| compound | space group | functional | result |
|---|---|---|---|
| dinickel orthosilicate spinel | - | r2SCAN+U | cell volume 523.0 Å³; number of atoms in the cell 56 |
| NaInF3 | No. 12 | DFT-r2SCAN | cell volume V (20 atoms) 314.2 Å³; volume per atom 15.71 Å³ |
| Na2LiCN2 | No. 129 | r2SCAN+rVV10 | unit cell volume (12 atoms) 189.2 Å³ |
| KPt3Si | No. 99 | DFT-r2SCAN | conventional cell volume 92.35 Å³; number of formula units Z 1 |